1. Li2La2Si3 [Cmcm, #63]: r2SCAN meta-GGA energy above hull 0.0 meV/atom, cohesive energy 4.26 eV/atom, states at Fermi level 0.14 per eV per atom, unenhanced Sommerfeld coefficient 2.24 mJ/(mol K²), density 4.23 g/cm³
2. tetragonal LaC2: r2SCAN, quasi-harmonic to first order, at constant pressure, with the electrons' part, if any heat capacity at constant pressure at 300 K by r2SCAN 60.0 J/(mol K)
3. Ba2Sr2Y2Cu6O13 [Fmm2, #42]: r2SCAN meta-GGA isochoric heat capacity (50 K) 115 J/(mol K), isochoric heat capacity (100 K) 278 J/(mol K), isochoric heat capacity (200 K) 450 J/(mol K), isochoric heat capacity (298 K) 525 J/(mol K), isochoric heat capacity (600 K) 595 J/(mol K), isochoric heat capacity (1000 K) 612 J/(mol K)
4. Cs3SrPu2Br9 [P-3m1]: r2SCAN+rVV10 energy above hull 48 meV/atom, cohesive energy 3.67 eV/atom, states at Fermi level 0.04 per eV per atom, unenhanced Sommerfeld coefficient 1.3 mJ/(mol K²), density 4.61 g/cm³, formation energy with spin-orbit coupling -1.953 eV/atom
5. MoV2N [P4/nmm, #129]: PBEsol+DMFT electronic heat capacity coefficient γ 7.620 mJ/(mol K²)
6. Gd5Bi3 [Pnma, #62]: r2SCAN+rVV10 energy above hull 7 meV/atom, states at Fermi level 0.32 per eV per atom, unenhanced Sommerfeld coefficient 6.08 mJ/(mol K²), density 9.78 g/cm³, formation energy with spin-orbit coupling -0.885 eV/atom
7. La6NiZn5 [Immm, #71]: r2SCAN meta-GGA energy above hull 20 meV/atom, cohesive energy 3.27 eV/atom, states at Fermi level 0.69 per eV per atom, unenhanced Sommerfeld coefficient 19.6 mJ/(mol K²), density 6.59 g/cm³
8. Y3NiGa10 [Pmmm, #47]: r2SCAN meta-GGA energy above hull 0.0 meV/atom, cohesive energy 3.84 eV/atom, states at Fermi level 0.22 per eV per atom, unenhanced Sommerfeld coefficient 7.3 mJ/(mol K²), density 6.50 g/cm³
9. Ba12MgAg6 [Im-3, #204]: r2SCAN meta-GGA energy above hull 9 meV/atom, cohesive energy 2.45 eV/atom, states at Fermi level 1.00 per eV per atom, unenhanced Sommerfeld coefficient 44.8 mJ/(mol K²), density 4.54 g/cm³
10. SnTaO4 [C2/c]: PET-MAD, harmonic, on a structure that the potential relaxed and DFT didn't ratio of the lowest phonon gap's upper edge to its lower (1 if there is no gap) by a learned potential 1.05, zero-point energy by a learned potential 63.6 meV per atom, vibrational entropy at 298 K by a learned potential 128.4 J/(mol K)
11. Co2Ni3Pd3 [P2/m], -2% uniaxial strain along [010]: PBEsol+DMFT electronic heat capacity coefficient γ 177.60 mJ/(mol K²)
12. W3Mo [Pm-3n, #223]: PBEsol+DMFT electronic heat capacity coefficient γ 3.636 mJ/(mol K²)
13. 1T-MoTe2 [P-3m1]: PBEsol+DMFT electronic heat capacity coefficient γ 3.231 mJ/(mol K²)
14. CrNi12Ga3 [P4/mmm, #123]: r2SCAN meta-GGA energy above hull 0.0 meV/atom, cohesive energy 4.45 eV/atom, states at Fermi level 0.67 per eV per atom, unenhanced Sommerfeld coefficient 25.1 mJ/(mol K²), density 9.09 g/cm³
15. Ba4PaN4 [C2/m]: r2SCAN+rVV10 energy above hull 0.0 meV/atom, cohesive energy 5.00 eV/atom, states at Fermi level 0.16 per eV per atom, unenhanced Sommerfeld coefficient 3.33 mJ/(mol K²), density 6.03 g/cm³, formation energy with spin-orbit coupling -1.128 eV/atom
16. Cu10Sn3 with Al on 2 of 6 Sn sites: r2SCAN meta-GGA volume change on forming from the elements -6.41 %, heat of formation -0.0523 eV/atom, energy above competing phases 0.0258 eV/atom
17. Ca2Al2O5 [Ima2, #46]: r2SCAN meta-GGA density at 300 K 3.45 g/cm³, static bulk modulus 155 GPa, bulk modulus at 0 K 150 GPa, bulk modulus at 300 K 147 GPa, heat capacity at constant pressure at 300 K 166.5 J/(mol K), specific heat at 300 K 0.778 J/(g K) [observed: density 3480 kg/m³ (orthorhombic, prepared at 2500 MPa, X-ray density)]
18. NbO [Pm-3m, #221]: r2SCAN with the coupling to phonons Sommerfeld coefficient γ in r2SCAN, with any correction for spin-orbit coupling 2.47 mJ/(mol K²) [observed: Sommerfeld coefficient 2.48 mJ/(mol K²) (ordered defect NaCl)]
19. MgIn3Sn4 [P4/mmm]: r2SCAN meta-GGA energy above hull 119 meV/atom, cohesive energy 2.67 eV/atom, states at Fermi level 0.44 per eV per atom, unenhanced Sommerfeld coefficient 8.32 mJ/(mol K²), density 6.73 g/cm³, formation energy with spin-orbit coupling 0.072 eV/atom
20. Ti4In2CN [P-3m1, #164]: r2SCAN meta-GGA energy above hull 0.0 meV/atom, cohesive energy 5.50 eV/atom, states at Fermi level 0.42 per eV per atom, unenhanced Sommerfeld coefficient 8.00 mJ/(mol K²), density 6.32 g/cm³
21. BaCd2F7 [I4/mmm, #139]: r2SCAN meta-GGA energy above hull 51 meV/atom, cohesive energy 3.74 eV/atom, states at Fermi level 0.85 per eV per atom, unenhanced Sommerfeld coefficient 20.0 mJ/(mol K²), density 6.01 g/cm³
22. ferroelectric LiTaO3 [R3c]: PET-OMAD-S (machine-learned potential) mean linear thermal expansion coefficient at 300 K 10.93 10⁻⁶/K, mean Grüneisen parameter at 300 K 1.343, heat capacity at constant pressure at 300 K 96.65 J/(mol K), entropy at 298.15 K 92.30 J/(mol K) [observed: linear thermal expansion coefficient 15.4 10⁻⁶/K (single crystal, in the basal plane, 298 K, Y axis, linear term of polynomial fit, 25 C reference, X-ray diffraction), heat capacity 102 J/(mol K) (single crystal), standard entropy 90 J/(mol K) (hexagonal, 298 K)]
23. Ni2CuAl3 [P4/mmm]: r2SCAN meta-GGA energy above hull 13 meV/atom, cohesive energy 4.54 eV/atom, states at Fermi level 0.30 per eV per atom, unenhanced Sommerfeld coefficient 4.32 mJ/(mol K²), density 5.99 g/cm³
24. CoRhZnGa [F-43m]: r2SCAN meta-GGA energy above hull 44 meV/atom, cohesive energy 3.99 eV/atom, states at Fermi level 0.25 per eV per atom, unenhanced Sommerfeld coefficient 2.32 mJ/(mol K²), density 9.66 g/cm³
25. Nb2Co3Ir3 [Pmmm]: r2SCAN meta-GGA energy above hull 43 meV/atom, cohesive energy 6.40 eV/atom, states at Fermi level 0.56 per eV per atom, unenhanced Sommerfeld coefficient 10.56 mJ/(mol K²), density 14.35 g/cm³, formation energy with spin-orbit coupling -0.349 eV/atom
26. Nb2MoGa2 [P4/mbm, #127]: r2SCAN meta-GGA energy above hull 32 meV/atom, cohesive energy 5.17 eV/atom, states at Fermi level 0.32 per eV per atom, unenhanced Sommerfeld coefficient 3.75 mJ/(mol K²), density 8.66 g/cm³
27. ZrVMo [Imma]: PBEsol+DMFT at 600 K with a fixed double counting magnetic ions' share of the states at the poorer edge of the gap by DMFT, taken as 0 if there is no gap or a wide band sets it 0.00 %, electronic heat capacity coefficient by DMFT 10.5 mJ/(mol K²)
28. La12RuIr6 [R-3, #148]: r2SCAN meta-GGA energy above hull 0.0 meV/atom, cohesive energy 5.73 eV/atom, states at Fermi level 0.52 per eV per atom, unenhanced Sommerfeld coefficient 23.6 mJ/(mol K²), density 8.40 g/cm³, formation energy with spin-orbit coupling -0.640 eV/atom
29. NaAmO2 [I4_1/amd, #141]: r2SCAN meta-GGA energy above hull 0.0 meV/atom, cohesive energy 4.86 eV/atom, states at Fermi level 0.39 per eV per atom, unenhanced Sommerfeld coefficient 3.64 mJ/(mol K²), density 8.39 g/cm³, formation energy with spin-orbit coupling -2.641 eV/atom
30. UV2Al20 [Fd-3m, #227]: r2SCAN meta-GGA energy above hull 0.0 meV/atom, cohesive energy 3.98 eV/atom, states at Fermi level 0.39 per eV per atom, unenhanced Sommerfeld coefficient 21.2 mJ/(mol K²), density 3.94 g/cm³, formation energy with spin-orbit coupling -0.213 eV/atom
31. Sr11Ir4O24 [I41/a]: r2SCAN meta-GGA energy above hull 0.0 meV/atom, cohesive energy 5.19 eV/atom, states at Fermi level 0.35 per eV per atom, unenhanced Sommerfeld coefficient 32.4 mJ/(mol K²), density 6.40 g/cm³, formation energy with spin-orbit coupling -2.216 eV/atom
32. TlP5 [Pmc2_1, #26]: r2SCAN+rVV10, harmonic, at constant volume harmonic heat capacity at 298 K by r2SCAN 129.0 J/(mol K)